Simulation summary

r2SCAN meta-GGA run on Au₄Pd₃Sc (Immm) finished: Sc-site V_zz = -0.89 ×10²¹ V/m², electric field gradient asymmetry η at the scandium nucleus = 0.59, magnitude of the Sc quadrupole coupling constant = 4.75 MHz, highest zero-field quadrupole resonance frequency of the Sc nuclei = 0.979 MHz
r2SCAN meta-GGA run on Zn₂Rh (I4₁/amd) finished: Rh-site V_zz = 5.20 ×10²¹ V/m², electric field gradient asymmetry η at the rhodium nucleus = 0.17
r2SCAN meta-GGA run on Sr2In5Al3 (P-4m2) finished: Sr-site V_zz = 1.57 ×10²¹ V/m², electric field gradient asymmetry η at the strontium nucleus = 0.17, magnitude of the Sr quadrupole coupling constant = 11.6 MHz, highest zero-field quadrupole resonance frequency of the Sr nuclei = 1.92 MHz
r2SCAN+rVV10 run on AlAuTe₂ (Ibam) finished: Al-site V_zz = 0.39 ×10²¹ V/m², electric field gradient asymmetry η at the aluminum nucleus = 0.35, magnitude of the Al quadrupole coupling constant = 1.39 MHz, highest zero-field quadrupole resonance frequency of the Al nuclei = 0.409 MHz, Te-site V_zz = -10.5 ×10²¹ V/m², electric field gradient asymmetry η at the tellurium nucleus = 0.96
r2SCAN+rVV10 run on InPa2Se6 (C2/m) finished: In-site V_zz = -14.6 ×10²¹ V/m², electric field gradient asymmetry η at the indium nucleus = 0.05, magnitude of the In quadrupole coupling constant = 272 MHz, highest zero-field quadrupole resonance frequency of the In nuclei = 45.4 MHz
r2SCAN meta-GGA run on Yb2YTaO7 (Cmcm) finished: Y-site V_zz = 10.5 ×10²¹ V/m², electric field gradient asymmetry η at the yttrium nucleus = 0.86, Ta-site V_zz = 32.7 ×10²¹ V/m², electric field gradient asymmetry η at the tantalum nucleus = 0.32, magnitude of the Ta quadrupole coupling constant = 2506 MHz, highest zero-field quadrupole resonance frequency of the Ta nuclei = 531 MHz
r2SCAN+rVV10 run on C₄H₄BrN₂O₃Rb (P2₁/c) finished: Rb-site V_zz = -2.52 ×10²¹ V/m², electric field gradient asymmetry η at the rubidium nucleus = 0.86, magnitude of the Rb quadrupole coupling constant = 8.12 MHz, highest zero-field quadrupole resonance frequency of the Rb nuclei = 4.53 MHz, Br-site V_zz = 4.89 ×10²¹ V/m², electric field gradient asymmetry η at the bromine nucleus = 0.66
r2SCAN meta-GGA run on Zn₉SrBa₂ (R3̄m) finished: Ba-site V_zz = -2.41 ×10²¹ V/m², electric field gradient asymmetry η at the barium nucleus = 0.00, magnitude of the Ba quadrupole coupling constant = 13.7 MHz, highest zero-field quadrupole resonance frequency of the Ba nuclei = 6.87 MHz, Sr-site V_zz = 8.61 ×10²¹ V/m², electric field gradient asymmetry η at the strontium nucleus = 0.00
r2SCAN meta-GGA run on ZnHfCa (P4/nmm) finished: Ca-site V_zz = -2.11 ×10²¹ V/m², electric field gradient asymmetry η at the calcium nucleus = 0.00, magnitude of the Ca quadrupole coupling constant = 2.08 MHz, highest zero-field quadrupole resonance frequency of the Ca nuclei = 0.446 MHz, Hf-site V_zz = 18.5 ×10²¹ V/m², electric field gradient asymmetry η at the hafnium nucleus = 0.00
r2SCAN meta-GGA run on ZnMg₅ (Amm2) finished: Zn-site V_zz = 1.54 ×10²¹ V/m², electric field gradient asymmetry η at the zinc nucleus = 0.22, magnitude of the Zn quadrupole coupling constant = 4.54 MHz, highest zero-field quadrupole resonance frequency of the Zn nuclei = 1.35 MHz
r2SCAN+rVV10 run on KRb₃Br₄ (Cmmm) finished: K-site V_zz = 0.156 ×10²¹ V/m², electric field gradient asymmetry η at the potassium nucleus = 0.77, magnitude of the K quadrupole coupling constant = 0.228 MHz, highest zero-field quadrupole resonance frequency of the K nuclei = 0.125 MHz
r2SCAN meta-GGA run on ZnZr₄C₂S (P6̄m2) finished: Zn-site V_zz = -11.2 ×10²¹ V/m², electric field gradient asymmetry η at the zinc nucleus = 0.00, magnitude of the Zn quadrupole coupling constant = 33.0 MHz, highest zero-field quadrupole resonance frequency of the Zn nuclei = 9.91 MHz, C-site V_zz = 0.26 ×10²¹ V/m², electric field gradient asymmetry η at the carbon nucleus = 0.00
r2SCAN meta-GGA run on PIO4 (C2/c) finished: P-site V_zz = 0.81 ×10²¹ V/m², electric field gradient asymmetry η at the phosphorus nucleus = 0.28, I-site V_zz = -221 ×10²¹ V/m², electric field gradient asymmetry η at the iodine nucleus = 0.03, magnitude of the I quadrupole coupling constant = 3676 MHz, highest zero-field quadrupole resonance frequency of the I nuclei = 1103 MHz
r2SCAN+U run on CuAl2(P2O7)2 (P21/c) finished: Cu-site V_zz = -11.2 ×10²¹ V/m², electric field gradient asymmetry η at the copper nucleus = 0.19, magnitude of the Cu quadrupole coupling constant = 59.5 MHz, highest zero-field quadrupole resonance frequency of the Cu nuclei = 29.9 MHz, Al-site V_zz = 0.76 ×10²¹ V/m², electric field gradient asymmetry η at the aluminum nucleus = 0.36
r2SCAN meta-GGA run on CoYGe (Pnma) finished: Ge-site V_zz = -4.36 ×10²¹ V/m², electric field gradient asymmetry η at the germanium nucleus = 0.44, magnitude of the Ge quadrupole coupling constant = 20.7 MHz, highest zero-field quadrupole resonance frequency of the Ge nuclei = 3.39 MHz
r2SCAN meta-GGA run on AgBiO(AsO4) (C2/c) finished: As-site V_zz = -1.47 ×10²¹ V/m², electric field gradient asymmetry η at the arsenic nucleus = 0.55, magnitude of the As quadrupole coupling constant = 11.1 MHz, highest zero-field quadrupole resonance frequency of the As nuclei = 5.80 MHz
r2SCAN meta-GGA run on ZnPt₅V₄ (P4/mmm) finished: Zn-site V_zz = -0.77 ×10²¹ V/m², electric field gradient asymmetry η at the zinc nucleus = 0.00, magnitude of the Zn quadrupole coupling constant = 2.28 MHz, highest zero-field quadrupole resonance frequency of the Zn nuclei = 0.685 MHz
r2SCAN meta-GGA run on Sn₄AlPt₃La₂ (P4̄m2) finished: La-site V_zz = 6.77 ×10²¹ V/m², electric field gradient asymmetry η at the lanthanum nucleus = 0.23, magnitude of the La quadrupole coupling constant = 33.7 MHz, highest zero-field quadrupole resonance frequency of the La nuclei = 7.19 MHz, Al-site V_zz = -2.17 ×10²¹ V/m², electric field gradient asymmetry η at the aluminum nucleus = 0.00
r2SCAN meta-GGA run on GaZrSc₂N (P4/mmm) finished: Sc-site V_zz = -8.24 ×10²¹ V/m², electric field gradient asymmetry η at the scandium nucleus = 0.32, magnitude of the Sc quadrupole coupling constant = 43.8 MHz, highest zero-field quadrupole resonance frequency of the Sc nuclei = 9.29 MHz, Zr-site V_zz = -19.1 ×10²¹ V/m², electric field gradient asymmetry η at the zirconium nucleus = 0.00
r2SCAN meta-GGA run on gadolinium nickel borocarbide (I4/mmm) finished: C-site V_zz = -1.71 ×10²¹ V/m², electric field gradient asymmetry η at the carbon nucleus = 0.00
r2SCAN+rVV10 run on HgIBr3 (C2/m) finished: I-site V_zz = 136 ×10²¹ V/m², electric field gradient asymmetry η at the iodine nucleus = 0.31, magnitude of the I quadrupole coupling constant = 2260 MHz, highest zero-field quadrupole resonance frequency of the I nuclei = 666 MHz
r2SCAN meta-GGA run on PtNbB (Cmcm) finished: Nb-site V_zz = 1.68 ×10²¹ V/m², electric field gradient asymmetry η at the niobium nucleus = 0.11, magnitude of the Nb quadrupole coupling constant = 13.0 MHz, highest zero-field quadrupole resonance frequency of the Nb nuclei = 2.17 MHz
r2SCAN meta-GGA run on Rh₄FeHfMg₂ (P4/mmm) finished: Fe-site V_zz = 0.06 ×10²¹ V/m², electric field gradient asymmetry η at the iron nucleus = 0.00, Rh-site V_zz = -3.29 ×10²¹ V/m², electric field gradient asymmetry η at the rhodium nucleus = 0.67
r2SCAN+rVV10 run on C2H3Cd2N3O5S (C2/c) finished: S-site V_zz = 1.54 ×10²¹ V/m², electric field gradient asymmetry η at the sulfur nucleus = 0.96, magnitude of the S quadrupole coupling constant = 2.58 MHz, highest zero-field quadrupole resonance frequency of the S nuclei = 1.48 MHz